{"compound": "orthorhombic PtCoCu2Al4", "space_group": "No. 25", "method": "MACE-MPA-0 (machine-learned potential)", "remark": "doubtful: it relaxed to a cell whose proportions differ from the given one's by over 8%", "unit cell volume [Å³]": 104.9, "number of atoms in the cell": 8, "volume per atom [Å³]": 13.11}
{"compound": "triclinic Pb2V2O5(SeO3)2", "space_group": "No. 2", "method": "revPBE", "cell volume [Å³]": 545.0, "number of atoms in the cell": 34}
{"compound": "hexagonal ZnS", "space_group": "No. 180", "method": "LDA", "conventional cell volume (Z = 3) [Å³]": 101.5}
{"compound": "monoclinic Co2NiSi6", "space_group": "No. 15", "method": "PBEsol", "cell volume V [Å³]": 453.2, "number of formula units Z": 4}
{"compound": "HfTiTe4", "space_group": "Imma", "method": "r2SCAN", "cell volume V [Å³]": 727.2, "number of formula units Z": 4}
{"compound": "Ge2TeSe4S2", "space_group": "C2", "method": "LDA", "unit cell volume (Z = 2) [Å³]": 402.9}
{"compound": "trigonal TiMoN", "space_group": "No. 157", "method": "r2SCAN", "unit cell volume (Z = 3) [Å³]": 108.3, "volume per atom [Å³]": 12.03}
{"compound": "rhombohedral Gd3ScO6", "space_group": "No. 148", "method": "r2SCAN", "unit cell volume (hexagonal axes, 60 atoms) [Å³]": 880.2}
{"compound": "W2IrRh", "space_group": "P4/mmm", "method": "PBEsol", "unit-cell volume (4 atoms) [Å³]": 58.34, "volume per atom [Å³]": 14.59}
{"compound": "tetragonal MnCoGa2", "space_group": "No. 139", "method": "r2SCAN", "volume of the unit cell (8 atoms) [Å³]": 104.6, "volume per atom [Å³]": 13.07}
{"compound": "monoclinic Li3Fe(BO3)2", "space_group": "No. 14", "method": "r2SCAN+U", "cell volume [Å³]": 436.3, "number of atoms in the cell": 48}
{"compound": "hexagonal SiSb", "space_group": "No. 194", "method": "PBE", "cell volume [Å³]": 108.1, "number of atoms in the cell": 4}